monoclinic Ba2BiUS6 in C2/m | r²SCAN+rVV10 shifted to the HSE06 gap | refractive index at 589 nm (along b): 2.93 | refractive index at 589 nm (nearly perpendicular to the bc plane): 2.93 | refractive index at 589 nm (at 5° from c): 2.96
PaOSeCl in R3m | r²SCAN shifted to the HSE06 gap with spin–orbit coupling | refractive index at 589 nm (across c): 3.46 | refractive index at 589 nm (along c): 2.80
RuO2F in Pnna | r²SCAN shifted to the HSE06 gap | refractive index at 589 nm (along a): 4.36 | refractive index at 589 nm (along b): 2.32 | refractive index at 589 nm (along c): 2.44
monoclinic SmSbO4 in P21/c | r²SCAN shifted to the HSE06 gap | refractive index at 589 nm (at 20° from a): 1.96 | refractive index at 589 nm (at 30° from c): 2.00 | refractive index at 589 nm (along b): 2.01
triclinic Ba4Co3NbO12 in P1 | r²SCAN+U shifted to the HSE06 gap | refractive index at 589 nm (at 48° from b): 2.44 | refractive index at 589 nm (at 16° from a): 2.47 | refractive index at 589 nm (at 5° from c): 2.63
monoclinic ordered CeBr2.5Cl0.5 in Pm | r²SCAN+U shifted to the HSE06 gap | refractive index at 589 nm (at 26° from c): 1.90 | refractive index at 589 nm (at 55° from a): 1.92 | refractive index at 589 nm (along b): 1.96
monoclinic Ag2Pb3Br8 in C2/m | r²SCAN+rVV10 shifted to the HSE06 gap | refractive index at 589 nm (perpendicular to the bc plane): 2.21 | refractive index at 589 nm (along b): 2.29 | refractive index at 589 nm (along c): 2.29
TiS2 in R-3m | r²SCAN+rVV10 shifted to the HSE06 gap | refractive index at 589 nm (across c): 4.52 | refractive index at 589 nm (along c): 3.62; vs experiment: TiS2 (P-3m1): refractive index 3.7, refractive index 3.79 (at 589 nm, only one index listed)
rhombohedral Tl4Sm3DyS8 in R-3m | r²SCAN+rVV10 shifted to the HSE06 gap | refractive index at 589 nm (across c): 2.75 | refractive index at 589 nm (along c): 2.82
orthorhombic CsBiZnTe3 in Cmcm | r²SCAN shifted to the HSE06 gap with spin–orbit coupling | refractive index at 589 nm (along a): 4.12 | refractive index at 589 nm (along b): 3.55 | refractive index at 589 nm (along c): 2.69
triclinic CdNi(TeO3)2 in P1 | r²SCAN+U shifted to the HSE06 gap | refractive index at 589 nm (perpendicular to the ac plane): 2.17 | refractive index at 589 nm (at 3° from a): 2.26 | refractive index at 589 nm (at 4° from c): 2.27
Pb8O5(PO4)2 in C2/m | r²SCAN+rVV10 shifted to the HSE06 gap | refractive index at 589 nm (at 49° from a): 2.31 | refractive index at 589 nm (along b): 2.31 | refractive index at 589 nm (at 40° from c): 2.35
Cs2PbCl4 in I4/mmm | r²SCAN shifted to the HSE06 gap with spin–orbit coupling | refractive index at 589 nm (across c): 2.00 | refractive index at 589 nm (along c): 1.83
triclinic C10H10Br2Cu2N2 in P-1 | r²SCAN+rVV10 shifted to the HSE06 gap | refractive index at 589 nm (at 29° from a): 1.87 | refractive index at 589 nm (at 34° from b): 2.23 | refractive index at 589 nm (at 4° from c): 2.75
monoclinic Cs2Rb2PuO6 in C2/m | r²SCAN shifted to the HSE06 gap with spin–orbit coupling | refractive index at 589 nm (at 6° from a): 1.87 | refractive index at 589 nm (nearly perpendicular to the ab plane): 1.90 | refractive index at 589 nm (along b): 1.92
LiCa2ScTe4 in P2/m | r²SCAN+rVV10 shifted to the HSE06 gap | refractive index at 589 nm (at 45° from c): 3.04 | refractive index at 589 nm (along b): 3.07 | refractive index at 589 nm (at 26° from a): 3.39
monoclinic KBS4O12Cl4 in Cc | r²SCAN shifted to the HSE06 gap | refractive index at 589 nm (at 6° from c): 1.55 | refractive index at 589 nm (along b): 1.56 | refractive index at 589 nm (nearly perpendicular to the bc plane): 1.60
rhombohedral NaScIn2F6 in R3m | r²SCAN shifted to the HSE06 gap | refractive index at 589 nm (across c): 1.86 | refractive index at 589 nm (along c): 1.85
CsPuSnSe3 in P21/m | r²SCAN+rVV10 shifted to the HSE06 gap | refractive index at 589 nm (at 3° from c): 2.45 | refractive index at 589 nm (nearly perpendicular to the bc plane): 2.63 | refractive index at 589 nm (along b): 3.17
monoclinic Ca2PbBr6 in C2/m | r²SCAN shifted to the HSE06 gap with spin–orbit coupling | refractive index at 589 nm (at 36° from a): 1.97 | refractive index at 589 nm (along b): 2.03 | refractive index at 589 nm (at 42° from c): 2.05
meyerhofferite (CaB3O3(OH)5·H2O) | r²SCAN+rVV10 shifted to the HSE06 gap | refractive index at 589 nm (at 41° from c): 1.53 | refractive index at 589 nm (at 49° from c): 1.55 | refractive index at 589 nm (at 21° from b): 1.58
trigonal Ra3Ta2VO9 in P-3m1 | r²SCAN+U shifted to the HSE06 gap | refractive index at 589 nm (across c): 2.39 | refractive index at 589 nm (along c): 2.42
Ba5Si2N6 in C2/c | r²SCAN shifted to the HSE06 gap | refractive index at 589 nm (nearly perpendicular to the ab plane): 2.54 | refractive index at 589 nm (at 4° from a): 2.57 | refractive index at 589 nm (along b): 2.61
trigonal C7H10Cl3NO4 in P31 | r²SCAN+rVV10 shifted to the HSE06 gap | refractive index at 589 nm (across c): 1.63 | refractive index at 589 nm (along c): 1.67